DFT results

Ni₂ZrSn [Fm-3m, No. 225] was studied in DFT (PBE), where its magnetic moment per formula unit equals 0.00 μB.
Within rVV10, TiVSeTe₃ [P3m1, No. 156] (remark: another spin order may be lower) is found to have a magnetic moment per formula unit of 0.94 μB.
Within DFT (r2SCAN), MoRuB₄ [Pmmn, No. 59] is found to have a magnetic moment per formula unit of 0.00 μB.
Within r2SCAN+rVV10, TcOCl₄ [P2₁/c, No. 14] is found to have a magnetic moment per formula unit of 0.00 μB.
Within hybrid DFT (HSE06), CuGe₃SbSe₅ [P3m1, No. 156] is found to have a magnetic moment per formula unit of 0.00 μB.
Within DFT (r2SCAN), CoSb₃ skutterudite is found to have a magnetic moment per formula unit of 0.00 μB.
Ir₂Cu₂Ni [R-3m, No. 166] was studied in optB88-vdW, where its magnetic moment per formula unit equals 0.08 μB.
Within DFT (r2SCAN), Hg2CrAl3O8 [R-3m] (remark: another spin order may be lower) is found to have a magnetic moment per formula unit of 3.00 μB.
Within r2SCAN+rVV10, CuAl₂SbO₆ [C2/m, No. 12] is found to have a magnetic moment per formula unit of 0.00 μB.
Within DFT (LDA), Co₂AgZn [C2/m, No. 12] (remark: another spin order may be lower) is found to have a magnetic moment per formula unit of 2.55 μB.
Within SOGGA, Fe₁₂Co₃Ni [Pm-3m, No. 221] (remark: another spin order may be lower) is found to have a magnetic moment per formula unit of 35.56 μB.
MoSe₂ [Pa-3, No. 205] was studied in BEEF-vdW (remark: another spin order may be lower), where its magnetic moment per formula unit equals 2.02 μB.